Simulation summary

Compound	Space group	Case	Theory	Remark	Result
K2Mn2O3	P2_1/c, monoclinic	-	r2SCAN+U	-	mean Bader basin volume (K) 18.6 Å³; mean Bader basin volume (Mn) 12.6 Å³; mean Bader basin volume (O) 16.4 Å³
Mg3MnSe4	Pmn2_1, orthorhombic	-	r2SCAN+rVV10	-	mean Bader basin volume (Mg) 6.8 Å³; mean Bader basin volume (Mn) 15.4 Å³; mean Bader basin volume (Se) 42.7 Å³
KBrCl2	R-3m, rhombohedral	+4.5% shear strain between [1-100] and [0001]	DFT (r2SCAN)	-	lowest optical phonon at the zone centre (negative if imaginary) 81.90 cm⁻¹; mean electronic relative permittivity 2.509; long-wavelength refractive index (mean over directions) 1.584
Mg2PbF6	P-31m, trigonal	-	DFT (LDA)	-	mean electron mass 0.68 m_e
CeMnAsO	P4/nmm, tetragonal	-	DFT (r2SCAN)	-	net moment 0.00 μB/atom
C9H8O4S	P-1, triclinic	substitutional N on the O site, site 2i at 0.21 0.93 0.62, in equilibrium with the phases into which the crystal would decompose	r2SCAN+rVV10 with HSE06 band edges	further charges may be stable	formation energy with Fermi level in mid gap 2.14 eV
La12Ni5Bi (100) surface	Immm, orthorhombic	no spin	DFT (r2SCAN)	-	work function 2.76 eV
MgCuAgAl	F-43m, cubic	-	DFT (r2SCAN)	-	reflectance (450 nm) 75 %; reflectance (550 nm) 65 %; reflectance (633 nm) 59 %; reflectance (650 nm) 57 %